Simulation summary

Calculations on the 99Ru Mössbauer spectrum of Ru9Zn7Sb8 [Fm-3m, #225] with DFT (r2SCAN) yield a ⟨δ⟩ relative to Ru metal of -0.59 mm/s.